Compound & Space group & Theory & Result \\
\hline
CaEuCu2Sb2 & P-3m1 & r2SCAN & europium 5d occupation number per atom 1.6; europium 4f occupation number per atom 6.9; DOS-weighted average of E − EF over occupied Eu 4f states -0.32 eV; copper 3d occupation number per atom 9.8; DOS-weighted average of E − EF over occupied Cu 3d states -3.38 eV; antimony 5s occupation number per atom 1.6 \\
Ru₃NpRb₂O₁₂ & P2, #3 & r2SCAN & Np-projected spin moment magnitude from a calculation with spin-orbit coupling 0.92 μB; total ms (with SOC) 0.82 μB per formula unit \\